r2SCAN predicts that Co2Al [P4/mmm, #123] has a formation energy of -0.32 eV per atom.

r2SCAN predicts that PtCu2 [C2/m, #12] has an interband ε2 (3 eV) of 11 and an interband ε2 (5 eV) of 5.2.